First-principles data

Crystal & Symmetry & Case & Functional & Seebeck coefficient at 300 K (doping 1e+18 per cm³) [μV/K] & Seebeck coefficient at 300 K (doping 1e+19 per cm³) [μV/K] & Seebeck coefficient at 300 K (doping 1e+20 per cm³) [μV/K] & Seebeck coefficient at 300 K (doping 1e+21 per cm³) [μV/K] \\
\hline
Tl2SiS3 & P-1 & electrons as charge carriers & r2SCAN+SOC & -591 & -393 & -202 & -53 \\